Calculated properties

trigonal Al2NP (P3m1); LDA; unit cell volume: 117.6 Å³; number of formula units Z: 2; volume per atom: 14.69 Å³
10H-SiC (P3m1); GFN1-xTB (tight binding); volume of the conventional unit cell: 225.8 Å³; number of atoms in the cell: 20
Ti5N4 (P-3m1); r2SCAN; unit cell volume: 93.69 Å³; number of atoms in the cell: 9
Fe2IrPtNi4 (Pmm2); PBEsol; unit cell volume: 94.54 Å³; number of atoms in the cell: 8
trigonal SnGeTe3 (P-31m); vdW-DF3-opt2; cell volume V: 314.6 Å³; number of formula units Z: 2
tetragonal CdCl2 (P42/nmc); SevenNet-0+D3(BJ) (machine-learned potential); volume of the conventional unit cell (6 atoms): 149.8 Å³
NaCl-type BaS; AM05; volume of the unit cell (8 atoms): 260.0 Å³
tetragonal Os2ErSi2 (I4/mmm); r2SCAN; unit cell volume: 165.5 Å³; number of formula units Z: 2
tetragonal LaOCl (P4/nmm); r2SCAN+rVV10; unit-cell volume: 116.0 Å³; number of atoms in the cell: 6
rhombohedral CaMnB2O6 (R-3); r2SCAN+U; volume of the unit cell (hexagonal axes, Z = 3): 301.2 Å³; volume per atom: 10.04 Å³
tetragonal Ni2SrAs2 (I4/mmm); SevenNet-l3i5 (machine-learned potential); unit cell volume (10 atoms): 180.3 Å³
monoclinic PdTe5 (P2/m); BEEF-vdW; unit-cell volume (6 atoms): 182.4 Å³